Calculated properties

RPBE gives a (010) slab of CaGe2Ir (Cmcm) (slab: large) an E_ads(C) from RPBE of 3.34 eV, an E_ads of CH3 (RPBE) of 0.70 eV and an E_ads(C) − E_ads(CH3) (RPBE) of 2.64 eV.